Simulation summary

SrZn3Sb3 [P63/m] by r2SCAN+rVV10 -> 400–700 nm absorption cross section per volume of a sphere in water in the small-particle limit 6.6 μm²/μm³, 700–1350 nm absorption cross section per volume of a sphere in water in the small-particle limit 8.8 μm²/μm³
Mn4MgS8 [R-3m] by r2SCAN -> modulus of elasticity in shear 30.4 GPa, Young's modulus (Y) 75.3 GPa, Poisson ratio (ν) 0.24, calculated density 3.32 g/cm3, bulk modulus (K) 45.6 GPa, universal anisotropy index A^U 0.50
(100) Cr3Si-type Nb3Sb surface by r2SCAN -> WF 3.8 eV
Bi2Yb [Cmcm] by r2SCAN+rVV10 -> N(E_F) with SOC 0.81 per eV per atom
(12-1) Bi15SbO24 surface [P1] by r2SCAN -> surface energy 0.2 J m⁻²
Na3ThP3O11 [P-1] by r2SCAN -> frequency ω of the strongest infrared-active mode 900 1/cm, integrated IR intensity (strongest peak) 1628 km/mol, sum of IR intensities 12222 km/mol, wavenumber of the highest-lying longitudinal polar phonon 1234 1/cm
CaLa2SnO6 [R3] by PBEsol -> low-frequency dielectric constant 21
aluminum nitride [R3m], conduction-band electrons by r2SCAN+SOC -> peak τ-scaled power factor σS²/τ at 300 K 8.7 ×10¹⁰ W/(m K² s), peak τ-scaled power factor σS²/τ at 600 K 23 ×10¹⁰ W/(m K² s), peak τ-scaled power factor σS²/τ at 900 K 38 ×10¹⁰ W/(m K² s)
Ba5P4 [Cmce] by r2SCAN+rVV10 -> 11 component of the elastic stiffness tensor in Voigt notation 75.4 GPa, 12 component of the elastic stiffness tensor in Voigt notation 19.7 GPa, 13 component of the elastic stiffness tensor in Voigt notation 21.2 GPa, 22 component of the elastic stiffness tensor in Voigt notation 75.5 GPa, 23 component of the elastic stiffness tensor in Voigt notation 21.7 GPa, 33 component of the elastic stiffness tensor in Voigt notation 73.1 GPa
In2Ti4C [Pnnm] by r2SCAN -> B_0 112 GPa
HoSeF [Pnma], T = 300 K by r2SCAN -> κ_L 4.4 W m⁻¹ K⁻¹, isotopically pure κ_ph 4.4 W m⁻¹ K⁻¹, κ_L at 100 nm grain size 3.2 W m⁻¹ K⁻¹, lattice thermal diffusivity α_L 2.4 mm²/s, heat capacity at constant volume (C_v) 1.82 MJ/(m³ K), anharmonic phonon linewidth as a percentage of phonon frequency (weighted by heat capacity) 2.5
In2ZrY [Fm-3m] by PBEsol -> ΔE_f -0.3 eV/atom
(110) MnCr2V surface [F-43m], 8.0 Å thick film by r2SCAN (remark: doubtful: the run may have ended in a false, metastable or unconverged electronic or spin state) -> nearest-neighbor distance averaged over all atoms 2.513 Å, separation of the film's two opposite outermost atomic planes 6.793 Å, minimum nearest-neighbour distance 2.457 Å
niobium pentoxide [C2/m], +1.6% strain applied along the [100] axis by r2SCAN (remark: doubtful: two programs disagree under PBEsol) -> lattice constant c 5.612 Å
Co2Ru3 [I4/mmm], -1.2% strain applied along the [001] axis by PBEsol+DMFT -> largest lasting magnetic moment of any d shell in the paramagnetic regime 0.598 μB, maximum short-time (τ = 0) d-shell moment 1.586 μB, mass enhancement factor 1.724
GaIn2Tl3I6 [C2/m] by r2SCAN+rVV10 -> magnitude of the Ga quadrupole coupling constant 2.89 MHz, frequency of the uppermost Ga NQR line 1.49 MHz
Sc5Zr3N8 [R-3m] by PBEsol -> phonon-limited electrical resistivity at 300 K in the lowest-resistivity direction 10.63 micro-ohm cm, ratio of the largest to the smallest principal resistivity 1.01, resistivity due to phonon scattering at 77 K, calculated with Ziman's formula 0.42 micro-ohm cm, relative temperature coefficient of the electron-phonon resistivity, d(ln ρ)/dT, at 300 K 0.507 % per K, Drude scattering time τ at 300 K 13.1 fs, Drude plasma frequency ω_p from PBEsol 5.91 eV
ordered Ba0.25Sr0.75S [P4/mmm] by PET-OMAD-S (machine-learned potential) (remark: without LO-TO splitting) -> highest optical phonon frequency at Γ 251 1/cm
melt-quenched amorphous indium gallium silicon oxide (In0.57Ga0.33Si0.1O1.55) by r2SCAN+rVV10 (remark: a learned potential made the glass) -> optical dielectric constant 3.92, static dielectric constant (electronic + ionic) 13.8
Ga6Sr5O14 [P2_1/c] by HSE06 -> calculated E_gap 4.8 eV
(110) BiAl2Sb surface [I-42d], BiAl2Sb termination above BiAl2Sb, from the bulk band edges by r2SCAN+rVV10 -> E_vac − E_CBM 3.7 eV
ZnCuP2O7 [P-1], T = 300 K by r2SCAN -> κ-weighted median phonon group velocity for transport along the least conductive direction 1.6 km/s, median phonon scattering time for heat-carrying modes in the direction of poorest heat conduction 11 ps
BiSn2Ga2 [P4/mbm] by r2SCAN+rVV10 -> N(E_F) with SOC 0.41 per eV per atom
AlCdSbTe [R3m], spin polarization neglected by HSE06 -> calculated E_gap 1.6 eV
a-Si0.9Ba0.1O1.9/4H-SiC insulator-semiconductor interface by r2SCAN with hybrid band edges (remark: a learned potential made the glass) -> valence band discontinuity (barrier for holes) 2.384 eV
Fe3PdP4 [Pm] by r2SCAN+SOC -> MAE density 0.079 MJ/m³, E_MAE 0.048 meV per magnetic atom, spin magnetization μ₀M 0.06 T
LaMgAuTe3 [P21/m] by r2SCAN+rVV10 -> modulus of elasticity in shear 17.3 GPa, Young's modulus (Y) 45.9 GPa, Poisson ratio (ν) 0.32, calculated density 7.21 g/cm3, bulk modulus (K) 41.9 GPa, universal anisotropy index A^U 3.1
K4IO5 [I4] by r2SCAN -> atomic volume 18 Å^3/atom
tricalcium tungstate [P2_1/c], La(Ca) center, atomic position 4e: 0.23, 0.06, 0.74 by r2SCAN with HSE06 band edges (remark: further charges may be stable) -> PL FWHM (300 K, hole capture, initial charge 0) 0.66 eV
V8La4Ba3KO24 [P4/mmm], double counting: following, bands: r2scan, kelvin: 600 by r2SCAN+DMFT at 600 K -> magnetic-ion character at the poorer band edge in DMFT, set to 0 if gapless or if a wide band determines the gap 0.00 %
RhAl2La3O9 [P-3m1] by HSE06 -> calculated E_g^dir 3.98 eV, calculated fundamental gap including spin–orbit effects 3.49 eV
molybdenite (molybdenum disulfide) [P6_3/mmc], V(Mo)-N(S) by r2SCAN (remark: the host may rearrange around N_S–v_Mo(-2); the host may rearrange around N_S–v_Mo(-3); N_S–v_Mo(-3) may not be converged; N_S–v_Mo can rearrange into a lower defect) -> E(2−/3−) - E_VBM 1.01 eV